Simulation summary

r2SCAN meta-GGA gives Zr3AlC2 MAX phase [P63/mmc, no. 194] a rms displacement along one axis at 298 K (Zr) of 0.053 Å, a rms displacement along one axis at 298 K (Al) of 0.141 Å and a rms displacement along one axis at 298 K (C) of 0.063 Å.
r2SCAN meta-GGA gives SrZn(SeO4)2 [R-3] an energy above hull of 51 meV/atom, a cohesive energy of 3.98 eV/atom and a density of 4.74 g/cm³.
r2SCAN meta-GGA gives Ba7Pd(BO3)6 [R-3, no. 148] a calculated least direct gap of 1.97 eV.
HSE06 + spin-orbit coupling predicts that hole carriers in LiLaGe2 (lithium lanthanum germanide) [Pnma, no. 62] has a Seebeck coefficient at 600 K (doping 1e+18 per cm³) of 6 μV/K, a Seebeck coefficient at 600 K (doping 1e+19 per cm³) of 6 μV/K, a Seebeck coefficient at 600 K (doping 1e+20 per cm³) of 7 μV/K and a Seebeck coefficient at 600 K (doping 1e+21 per cm³) of 6 μV/K.
r2SCAN+U predicts that LaCr4Am3O12 (lanthanum chromium americium oxide) [Pm, no. 6] has a magnetisation of 0.91 T.
r2SCAN+rVV10 predicts that Ti(0001) on AlN(11−20) (remark: this method failed its lab check) has a work of separation of 2.93 J/m², a work of adhesion (at most twice the metal's surface energy) of 2.93 J/m² and a contact angle of 77 degrees.
r2SCAN+U predicts that Ra3CoNb2O9 [P-3m1] has a hole mass (in the ab plane) of 9.2 m_e and a hole mass (along c) of 16 m_e.
r2SCAN+rVV10 gives Pnma GeS(100) on I-42d AgGaSe2(110) a work of separation of 0.287 J/m², a shortest distance across of 2.69 Å and an interface dipole of -0.292 eV.
r2SCAN+rVV10 gives cubic La(100)/orthorhombic Bi2MoO6(100) (remark: this method failed a lab check: work of separation) a work of separation of 3.62 J/m².
r2SCAN meta-GGA gives Li3Pd2Ga3 intermetallic [R3m, no. 160] a reflectance (450 nm) of 44 %, a reflectance (550 nm) of 57 %, a reflectance (633 nm) of 76 % and a reflectance (650 nm) of 79 %.
HSE06, on the structure from r2SCAN, of the electrons alone, at long wavelengths gives CuGa2AsSe2 [I-4m2, no. 119] a birefringence in HSE06 of 0.011 and a refractive index in HSE06 of 2.978.
r2SCAN+rVV10 gives tetragonal TaO2(100)/orthorhombic Si2N2O(100), fit 2 a shortest distance across of 1.68 Å.
r2SCAN meta-GGA gives EuRuRhGe2 (europium ruthenium rhodium germanide) [I-4m2, no. 119] a mean Bader charge (Eu) of 1.42 e, a mean Bader charge (Ru) of -0.51 e, a mean Bader charge (Rh) of -0.67 e and a mean Bader charge (Ge) of -0.12 e.
r2SCAN+rVV10 gives Li2BaGeTeSe3 [Cm, no. 8] an energy above hull of 15 meV/atom, a cohesive energy of 3.76 eV/atom, a density of 4.54 g/cm³ and a formation energy with spin-orbit coupling of -1.245 eV/atom.
r2SCAN+U+rVV10 gives CsCu2TcBr8 (cesium copper technetium bromide) [C2/m, no. 12] an energy above hull of 76 meV/atom and a density of 4.70 g/cm³.
HSE06 hybrid DFT gives EuH2SiO4 [I-42d, no. 122] a calculated least direct gap of 3.01 eV.
r2SCAN meta-GGA gives YAgZn2 intermetallic [Cmcm, no. 63] a width of hyperbolic range of 0.00 eV and a mean interband ε2 from 800 to 2500 nm of 35.
r2SCAN with HSE06 band edges predicts that the point defect Li(i) in cubic barium fluoride [Fm-3m, no. 225] (remark: further charges may be stable) has a unpaired electrons (charge +1) of 0.00 and a unpaired electrons (charge 0) of 1.
r2SCAN+U gives Sr2CrNpO6 [I4/m] an electron density of states mass of 13 m_e, an effective density of conduction states at 300 K of 1.2e+21 per cm³, a distance to the next conduction band of its spin of 0.01 eV, a hole mass of 24 m_e, a hole density of states mass of 13 m_e and an effective density of valence states at 300 K of 1.2e+21 per cm³.
r2SCAN+rVV10 predicts that a self-trapped hole polaron in Sr2AlGeP [P21/m, no. 11] (remark: no self-trapped carrier was found) has a trapping energy of 0.00 eV.
SCAN predicts that Hf5Si3 [P63/mcm] has a density of states within about 0.4 eV of the Fermi level of 0.455 states/eV per atom.
r2SCAN+rVV10 with HSE06 band edges gives Te on Cd's site in Cd4TeSe3 [Pmm2] (site 1a at 0 0 0) a transition level above valence band (+2/+1) of 0.24 eV, a transition level below conduction band (+2/+1) of 1.04 eV, a transition level above valence band (+1/0) of 0.59 eV and a transition level below conduction band (+1/0) of 0.69 eV.
HSE06 hybrid DFT predicts that Ba2CuF7 (barium copper fluoride) [C2/c, no. 15] has a calculated least direct gap of 2.95 eV and a calculated band gap with spin-orbit coupling of 2.93 eV.
r2SCAN meta-GGA predicts that ordered Hf0.5Zr0.5Zn3 [P-6m2, no. 187] has a bulk modulus of 115 GPa.